Simulation summary

Task: estimate the r2SCAN0 result for Cs2CaCl4 (I4/mmm).
Answer: total spin moment per formula unit 0.00 μB

Q: What does optB86b-vdW+SOC give for monoclinic PuGe2 (C2/c)?
A: The total spin moment per formula unit is 0.00 μB.

Q: What does DFT (r2SCAN) give for monoclinic Mn2F5 (C2/c)?
A: The total spin moment per formula unit is 0.00 μB.

Q: What does hybrid DFT (HSE06) give for SrNi4O8 (R-3m)?
A: The total spin moment per formula unit is 0.00 μB.